DFT results

At the DFT-r2SCAN level, Al2GaPd4Y (space group R-3m, No. 166) shows an E_hull of 98 meV atom⁻¹, a cohesive energy of the solid of 4.64 eV per atom, an electronic density of states at the Fermi level N(EF) of 0.32 per eV per atom, a bare linear specific-heat coefficient γb of 6.08 mJ/(mol K²) and a D_calc of 7.89 g/cm3.